{"compound": "monoclinic Cu2MnSnTe2Se2", "space_group": "C2", "method": "r2SCAN+rVV10", "mean combined spin moment of each Mn atom and the polarization it induces [μ_B]": 5}
{"compound": "monoclinic YScSi2O7", "space_group": "C2", "system": "at T = 300 K", "method": "r2SCAN", "lattice thermal conductivity κL in the a direction [W m-1 K-1]": 7.9, "b-axis lattice thermal conductivity [W m-1 K-1]": 6.2, "c-axis lattice thermal conductivity [W m-1 K-1]": 7.7}